Crystal & Symmetry & Method & Result \\
\hline
BaBeBP₂ & #26 & r²SCAN & unit cell volume 224.9 Å³; number of atoms in the cell 10; volume per atom 22.49 Å³ \\
Nb & Pm-3n & vdW-DF3-opt1 & cell volume (8 atoms) 144.4 Å³ \\
NiRh₃Cu₂Al₂ & #42 & PET-OMat-S (machine-learned potential) & unit cell volume (32 atoms) 419.4 Å³ \\
Bi₂₄Ta₂O₄₁ & #16 & r²SCAN & unit cell volume 1106 Å³; number of atoms in the cell 67 \\
Ag₃BO₃ (silver(I) orthoborate) & #167 & r2SCAN+rVV10 & conventional cell volume (hexagonal axes) 1111 Å³; number of formula units Z 12 \\
MgZn₂Hg₂Te₅ & #44 & GGA-PBEsol & volume of the conventional unit cell 630.1 Å³; number of formula units Z 2 \\
SrAgZn & #44 & PET-OMAD-S (machine-learned potential) & cell volume 283.8 Å³; number of atoms in the cell 12 \\
WTiSe2Te2 & P3m1 & r2SCAN+D3(BJ) & volume of the conventional unit cell (Z = 1) 143.0 Å³ \\
β-niobium hemicarbide & - & r²SCAN & unit cell volume 126.4 Å³; number of formula units Z 3 \\
PbReO4I & Pmn21 & r²SCAN & volume of the conventional unit cell (Z = 2) 286.3 Å³ \\
LaAlO₃ (lanthanum aluminium oxide) & #74 & SevenNet-0 (machine-learned potential) & conventional cell volume 222.9 Å³; number of atoms in the cell 20 \\
EuTl₂Sn & #63 & r²SCAN & volume of the unit cell (16 atoms) 455.2 Å³ \\
MgPd₂ & #227 & GGA-PBEsol & cell volume V 398.8 Å³; number of atoms in the cell 24; volume per atom 16.62 Å³ \\
Y₆In₃O₂ & #139 & MACE-MPA-0 (machine-learned potential) & cell volume V 545.3 Å³; number of atoms in the cell 22 \\
TaNbP₄ & #1 & r²SCAN & unit cell volume 96.08 Å³; number of formula units Z 1 \\
Ge3S5 & C2/m & r2SCAN+rVV10 & unit cell volume 2305 Å³; number of atoms in the cell 96 \\
HgZn5Te6 & Cm & r²SCAN & conventional cell volume 710.3 Å³; number of atoms in the cell 24 \\
Ti₃Al₂ & #166 & r²SCAN & volume of the conventional unit cell (hexagonal axes) 247.5 Å³; number of atoms in the cell 15 \\
NbW₄Mo₅ & #123 & GGA-PBEsol & volume of the unit cell (Z = 1) 156.7 Å³ \\
SrTaNO₂ & #26 & PET-MAD-S 1.6 (machine-learned potential) & cell volume V (Z = 2) 132.7 Å³; volume per atom 13.27 Å³ \\
ZrHfO₄ & #166 & GGA-PBE & unit cell volume (hexagonal axes) 198.4 Å³; number of atoms in the cell 18 \\
TiSi3O8 & C2 & rigid-ion Morse (force field) & unit cell volume 365.4 Å³; number of formula units Z 2 \\
LaSbSiO6 & P-6c2 & r²SCAN & unit cell volume (18 atoms) 227.2 Å³ \\
B2 MgPd & - & DFT-LDA & conventional cell volume (Z = 1) 29.94 Å³ \\